r2SCAN+rVV10 run on monoclinic K₃YAs₂S₈ (C2/c, monoclinic) finished: distance between the nearest arsenic and sulfur atoms = 2.13 Å, distance between the nearest yttrium and sulfur atoms = 2.77 Å, distance between the nearest potassium and sulfur atoms = 3.12 Å